According to HSE06 hybrid DFT, ScVAu4 (P4/mmm) (remark: other calculations of this phase find no net moment) has a magnetic moment of 2.46 μB per formula unit. According to r2SCAN meta-GGA, manganese thiochromite (MnCr2S4) (C2/m) has a magnetic moment of 0.00 μB per formula unit. At the r²SCAN+rVV10 level, SiTe3 (Cc) shows a magnetic moment of 0.00 μB per formula unit. At the r²SCAN+U level, BaTi2O4 (P4/mmm) shows a magnetic moment of 0.01 μB per formula unit.